| Formula | Space group | Functional | Result |
|---|---|---|---|
| Er2CdS4 | Fd-3m | r²SCAN | cell volume (56 atoms) 1385 Å³ |
| Sr6AgIn | Fmmm | MACE-MPA-0 (machine-learned potential) | cell volume 1393 Å³; number of formula units Z 4 |
| Ca2ZrSnPN3 | Pm | r²SCAN | cell volume (Z = 1) 127.8 Å³ |
| Zr3SSeTe4 | P3m1 | BEEF-vdW | cell volume 274.2 Å³; number of formula units Z 1 |
| NbVO4 | Cmmm | r²SCAN | cell volume 132.4 Å³; number of formula units Z 2; volume per atom 11.03 Å³ |
| La2NiSnTe | P6_3/mmc | r²SCAN | cell volume 286.3 Å³; number of atoms in the cell 10; volume per atom 28.63 Å³ |
| CuAgCl2 | P-4m2 | GFN1-xTB (tight binding) | cell volume 95.27 Å³; number of atoms in the cell 4 |
| ZrTaC2 | P4/mmm | r²SCAN | cell volume (4 atoms) 47.91 Å³; volume per atom 11.98 Å³ |
| Sn4NO | I41md | r²SCAN | cell volume 560.6 Å³; number of atoms in the cell 24 |
| cubic perovskite KNbO3 | - | PBE | cell volume 64.90 Å³; number of formula units Z 1 |
| W3MoSi8 | P2/m | PET-OMAD-S (machine-learned potential) | cell volume (12 atoms) 160.2 Å³ |
| Ca2Zn3Al4Sn | P-4m2 | r²SCAN | cell volume (10 atoms) 203.6 Å³ |